Simulation summary

formula & space group & case & method & remark & result \\
\hline
LaNi3CuZn & P2/m & - & r²SCAN & - & average volume per atom 14.8 Å^3/atom \\
KNa2AuO2 & Pnnm & (010) surface & r²SCAN & - & E_surf 0.54 J m-2 \\
Sb0.28Te0.72 glass & - & - & r2SCAN with HSE06's shift & a learned potential made the glass; this method failed a lab check: Tauc gap, between like materials & calculated Eg (Tauc) 0.582 eV \\
Sr5O4 & I4/m & - & r2SCAN shifted to the HSE06 gap & - & long-wavelength limit of the optical refractive index n∞ 2.30; electronic contribution to the dielectric constant 5.31; refractive index at 589 nm 2.74; optical birefringence (λ → ∞) 0.171; birefringence at 589 nm 1.892; E_onset (direct absorption, α = 1/μm) 1.46 eV \\
Zr2FeAl3 & P63/mmc & - & r²SCAN & - & modulus of elasticity in shear 91.4 GPa; elastic modulus 219 GPa; Poisson's coefficient ν 0.20; crystal density 5.20 g/cm³; K 121 GPa; universal anisotropy 0.01 \\
Sr3Ga2Sb4 & C2/c & at 600 K & r2SCAN+rVV10 & - & lattice thermal conductivity 0.71 W/m-K; isotopically pure lattice thermal conductivity 0.71 W/m-K; κph with boundary scattering for 100 nm grains 0.62 W/m-K; lattice component of thermal diffusivity 0.56 mm²/s; heat capacity at constant volume (Cv) 1.27 MJ/(m³ K); anharmonic phonon line width in % of frequency (heat-capacity-weighted average) 4.6 \\
La3RuI3 & P21/m & - & r2SCAN with spin–orbit coupling & The undoped crystal's own electrons and holes change the coefficient by 10 μV/K or more up to 10²⁰ per cm³ at 300 K, up to 10²⁰ at 600 K and up to 10²¹ at 900 K, and the second set's often at heavier doping and lower temperature too. Those values hang on the overlap, and on giving electrons and holes the same relaxation time. r2SCAN can close a real gap. HSE06 gives these bands a gap of 0.14 eV & σ/τ at zero doping and T = 300 K 11 ×10¹⁸ per Ω m s; σ/τ at zero doping and T = 600 K 22 ×10¹⁸ per Ω m s; σ/τ at zero doping and T = 900 K 29 ×10¹⁸ per Ω m s \\
Y2IrPt3Ge4 & P-4m2 & - & r²SCAN & - & mean ε2 over 800–2500 nm (interband only, no Drude term) 23 \\